DFT results

A Mg vacancy defect in brannerite-type magnesium metavanadate was studied in r²SCAN with HSE06 band edges, where its transition level below conduction band (+3/+2) equals 3.29 eV, its transition level above valence band (+2/+1) equals 1.58 eV and its transition level below conduction band (+2/+1) equals 2.57 eV.

Cs3Sn2Br5Cl2 (I4/mmm) was studied in r²SCAN+rVV10 shifted to the HSE06 gap, where its theoretical onset above band gap equals 0.00 eV, its onset of direct absorption at 10 per μm equals 2.07 eV, its direct absorption at 589 nm equals 12 per μm and its efficiency of an ideal solar cell 0.5 μm thick by direct absorption equals 33.0 %.

Pt2SbS4 (I41/a) was studied in r2SCAN meta-GGA, where its plasma frequency equals 1.72 eV, its rms Fermi velocity equals 2.56 ×10⁵ m/s, its resistivity times mean free path equals 46.2 ×10⁻¹⁶ Ω m², its lowest plasma frequency equals 0.90 eV, its highest plasma frequency equals 2.01 eV and its resistivity times mean free path along best axis equals 35.5 ×10⁻¹⁶ Ω m².

Within PET-MAD-S 1.6 (machine-learned potential), As substituting for Cu in chalcopyrite CuGaTe2 (I-42d) (1 in 8) is found to have a substitution energy of 2.27 eV.

Bi$_2$PdBa$_4$Sb$_2$ (C2/m, No. 12) was studied in r²SCAN+rVV10, where its hole mass (along b) equals 0.16 m_e, its hole mass (at 24° from the normal to the ab plane) equals 0.42 m_e and its hole mass (at 9° from [10−1]) equals 0.80 m_e.

Al$_{17}$O$_{21}$N$_3$ (P1, No. 1) was studied in diffusion Monte Carlo on cohesion (with LDA's fixed nodes), where its cohesive energy by diffusion Monte Carlo equals 6.34 eV per atom.

the C15b Laves phase SnCu$_4$Mg (100) surface (a half-occupied layer of Mg termination above 2 Cu) was studied in r2SCAN meta-GGA, where its outer atoms move out from slab middle (Mg) equals -0.40 Å.

AlPtRuMo$_5$ (Pmm2, No. 25) was studied in GGA-PBEsol, where its bulk modulus equals 271 GPa.

Within r2SCAN meta-GGA, InCaF$_5$ (C2/c, No. 15) is found to have an energy above hull of 32 meV/atom, a cohesive energy of 4.66 eV/atom and a density of 3.68 g/cm³.

Within r²SCAN+rVV10 with HSE06 band edges, P63/mmc Mg(0001) on I222 Ag2BaSnSe4(010) (remark: this method failed a lab check: a barrier's change between two metals on one substrate) is found to have an electron barrier of 0.609 eV and a hole barrier of 0.263 eV.

Within r²SCAN and r²SCAN+rVV10, CdMgTe$_2$ (Pmc2$_1$, No. 26) is found to have a refractive indices for light polarised (along a) of 2.445, a refractive indices for light polarised (along b) of 2.431 and a refractive indices for light polarised (along c) of 2.455.

Ta$_9$Pt$_2$S$_6$ (P$\bar{6}$2m, No. 189) was studied in r2SCAN meta-GGA, where its bulk modulus equals 142 GPa.